DFT results

According to DFT-LDA, Sr3Li3P2Sb (space group P-62m, #189) has a cell volume V of 202.2 Å³ and a number of atoms in the cell of 9.
According to r2SCAN meta-GGA, ZrHfSc (space group I4mm, #107) has a unit cell volume (6 atoms) of 140.9 Å³ and a volume per atom of 23.48 Å³.
At the HSEsol level, CsNaPdAs2 (space group Cmcm) shows a unit cell volume (Z = 4) of 531.8 Å³.
At the SevenNet-0 (machine-learned potential) level, Ta2ScLaO8 (space group Cm, #8) shows a volume of the unit cell (Z = 2) of 333.2 Å³.
According to DFT (PBE), Y2ScLaO6 (space group P3m1, #156) has a conventional cell volume of 138.4 Å³ and a number of formula units Z of 1.
According to r2SCAN meta-GGA, FeCs3S3 (space group P6_3/m, #176) has a cell volume V (Z = 2) of 587.7 Å³.
According to PET-OMat-S (machine-learned potential), NiPtFe2 (space group Pmmm, #47) has a volume of the conventional unit cell of 50.66 Å³, a number of atoms in the cell of 4 and a volume per atom of 12.66 Å³.
At the r2SCAN meta-GGA level, Co2BaAsP (space group I4mm, #107) shows a volume of the unit cell (Z = 2) of 187.4 Å³.
At the r2SCAN meta-GGA level, SnAgSc (space group P6_3mc, #186) shows a unit cell volume of 129.0 Å³, a number of atoms in the cell of 6 and a volume per atom of 21.51 Å³.
According to HSE06 hybrid DFT, LaN2 (space group C2/c, #15) has a unit cell volume of 174.5 Å³, a number of formula units Z of 4 and a volume per atom of 14.54 Å³.
At the PET-MAD-S 1.6 (machine-learned potential) level, Tl2HgCl2 (space group I4/mmm, #139) shows a unit cell volume (10 atoms) of 367.1 Å³ and a volume per atom of 36.71 Å³.
According to r2SCAN meta-GGA, AlIn3Sc2N6 (space group C2/m, #12) has a volume of the conventional unit cell (24 atoms) of 276.4 Å³.
At the r2SCAN+rVV10 level, C18H14O (space group P2_1, #4) shows a volume of the conventional unit cell (66 atoms) of 652.7 Å³.
According to r2SCAN+rVV10, Hg3SbO2F6 (space group R-3m, #166) has a unit-cell volume (hexagonal axes) of 569.9 Å³, a number of formula units Z of 3 and a volume per atom of 15.83 Å³.
According to r2SCAN meta-GGA, FeCuS2 (space group I-42d, #122) has a volume of the unit cell of 288.0 Å³ and a number of atoms in the cell of 16.
At the PET-OMAD-S (machine-learned potential) level, ZnB12C2 (space group R-3m, #166) shows a cell volume (hexagonal axes, Z = 3) of 346.8 Å³ and a volume per atom of 7.706 Å³.
According to PET-OMat-S (machine-learned potential), BiPbAu (space group P3m1, #156) has a unit cell volume (3 atoms) of 91.78 Å³ and a volume per atom of 30.59 Å³.
At the HSE06 hybrid DFT level, Al3Ag3Co2 (space group P4/mmm, #123) (remark: doubtful) shows a unit cell volume of 120.5 Å³, a number of atoms in the cell of 8 and a volume per atom of 15.06 Å³.
According to r2SCAN meta-GGA, VTaSr2O6 (space group I4/m, #87) has a unit cell volume (Z = 2) of 248.2 Å³.
At the r2SCAN meta-GGA level, Hg4BeS3Te2 (space group R3m, #160) shows a cell volume V (hexagonal axes, 30 atoms) of 818.4 Å³.
According to DFT-LDA, AlInPd2 (space group P4/mmm, #123) has a cell volume (4 atoms) of 60.77 Å³.
According to r2SCAN meta-GGA, V4Y3GdO16 (space group C222, #21) has a volume of the unit cell (48 atoms) of 644.2 Å³.
At the r2SCAN+rVV10 level, GaAg2IO6 (space group R-3, #148) shows a unit-cell volume (hexagonal axes) of 336.6 Å³, a number of atoms in the cell of 30 and a volume per atom of 11.22 Å³.
At the MS2 level, RhScLiAs (space group F-43m, #216) shows a unit-cell volume (16 atoms) of 234.7 Å³.